Calculated properties

Within DFT-PBEsol, HfS8Zr3 (space group P-43m) is found to have a cell volume V of 239.1 Å³ and a number of formula units Z of 1. Within DFT (r2SCAN), BaSrCa2F8 (space group I4/mmm) is found to have a volume of the unit cell of 375.4 Å³ and a number of atoms in the cell of 24. Cd4HgSe5 (space group R3m) was studied in vdW-DF3-opt1, where its unit cell volume (hexagonal axes) equals 861.4 Å³, its number of formula units Z equals 3 and its volume per atom equals 28.71 Å³. AuLaPdY (space group F-43m) was studied in DFT-PBEsol, where its volume of the conventional unit cell equals 372.1 Å³, its number of atoms in the cell equals 16 and its volume per atom equals 23.26 Å³. GaLa2Ni4Si3 (space group P-4m2) was studied in MACE-MPA-0 (machine-learned potential), where its unit-cell volume equals 166.0 Å³ and its number of atoms in the cell equals 10. Within TPSS, Nb3Pd (space group P4/mmm) is found to have a cell volume (Z = 1) of 68.32 Å³. Within N12, trirutile-type Bi2MgO6 is found to have a volume of the unit cell of 227.9 Å³, a number of atoms in the cell of 18 and a volume per atom of 12.66 Å³. Within DFT-PBEsol, BCNb (space group Cmcm) is found to have a volume of the conventional unit cell (12 atoms) of 111.4 Å³. BGaNP (space group Pmn2_1) was studied in DFT (r2SCAN), where its cell volume V equals 93.70 Å³ and its number of atoms in the cell equals 8. GaInSSe2 (space group Cc) was studied in SevenNet-0+D3(BJ) (machine-learned potential), where its cell volume V (20 atoms) equals 504.2 Å³. Within r2SCAN+rVV10, Bi8Ga15OsP8 (space group C2) is found to have a unit cell volume (Z = 2) of 1592 Å³. CsGdTe2 (space group P6_3/mmc) was studied in DFT-PBEsol, where its cell volume (8 atoms) equals 307.8 Å³ and its volume per atom equals 38.48 Å³. Mn3NbZn8 (space group P3m1) was studied in PET-OMat-S (machine-learned potential), where its cell volume V equals 175.7 Å³ and its number of formula units Z equals 1. Within DFT (r2SCAN), Be2Mg (space group P6/mmm) is found to have a unit cell volume (3 atoms) of 37.89 Å³. Within DFT-PBEsol, As2La3Se (space group C2/m) is found to have a unit cell volume of 337.3 Å³ and a number of atoms in the cell of 12. Within DFT (r2SCAN), CdHfN2 (space group R-3m) is found to have a conventional cell volume (hexagonal axes) of 152.1 Å³, a number of atoms in the cell of 12 and a volume per atom of 12.67 Å³. Within DFT (r2SCAN), CdNa2Sb2Sr (space group Pmn2_1) is found to have a unit-cell volume (12 atoms) of 353.5 Å³. Within DFT (r2SCAN), Ca2Cu3 (space group Cmcm) is found to have a cell volume V of 422.2 Å³ and a number of atoms in the cell of 20. IrMg3Rh2 (space group Cmmm) was studied in DFT-PBEsol, where its unit cell volume equals 175.8 Å³ and its number of atoms in the cell equals 12. Within r2SCAN+rVV10, CsPr(TeO3)2 (space group P-3m1) is found to have a unit cell volume (10 atoms) of 257.7 Å³ and a volume per atom of 25.77 Å³. Within r2SCAN+rVV10, C5H7ClN2NiO4 (space group Pna2_1) is found to have a unit cell volume of 839.2 Å³ and a number of formula units Z of 4. Mg5S4Te (space group I-4m2) was studied in mBEEF, where its unit cell volume equals 489.4 Å³ and its number of formula units Z equals 2. Within DFT-PBE, Ru2VGa (space group Cmcm) is found to have a volume of the conventional unit cell (32 atoms) of 436.5 Å³. Al2Ga4NP5 (space group C2) was studied in PET-OMAD-S+D3(BJ) (machine-learned potential), where its cell volume equals 427.4 Å³ and its number of atoms in the cell equals 24. HgPb3S4 (space group P-43m) was studied in LC-ωPBE, where its unit-cell volume (8 atoms) equals 259.1 Å³. Within optB88-vdW, C2K2MgO6 (space group R-3m) is found to have a unit cell volume (hexagonal axes, Z = 3) of 397.7 Å³. Within DFT-PBEsol, AsI6Li2Tl (space group R-3) is found to have a conventional cell volume (hexagonal axes) of 1075 Å³ and a number of formula units Z of 3. AlSbCl6 (space group P63) was studied in r2SCAN+rVV10, where its cell volume (16 atoms) equals 453.0 Å³ and its volume per atom equals 28.31 Å³. Within DFT-PBEsol, ScInAlN3 (space group Imm2) is found to have a cell volume V of 129.1 Å³ and a number of atoms in the cell of 12. Cs4Mg2SiSn (space group Amm2) was studied in DFT (LDA), where its unit cell volume equals 657.8 Å³, its number of formula units Z equals 2 and its volume per atom equals 41.11 Å³. CsCuHgSe2 (space group Cccm) was studied in r2SCAN+rVV10, where its volume of the unit cell (Z = 4) equals 534.6 Å³. Within DFT-PBEsol, Y2Si2S7 (space group C2/m) is found to have a conventional cell volume (22 atoms) of 521.9 Å³.